Computed values

[r2SCAN+U fit to orders, mean field] TiVF6 in P312: mean-field Curie temperature by the fit to orders = 113 K
[r2SCAN+rVV10 fit to orders, mean field] LiNiF3 in P1, transition: Curie: mean-field Curie temperature by the fit to orders = 84 K
[r2SCAN+U+rVV10 fit to orders, mean field] CrOCl in Pmmn: mean-field Curie temperature by the fit to orders = 127 K
[r2SCAN fit to orders, mean field] MnPO4 in C2/c: mean-field Curie temperature by the fit to orders = 34 K
[r2SCAN fit to orders, mean field] KTlCr2Se4 in P2/m: mean-field Curie temperature by the fit to orders = 320 K
[r2SCAN+U fit to orders, mean field] CoCrF6 in P-1, transition: Curie: mean-field Curie temperature by the fit to orders = 281 K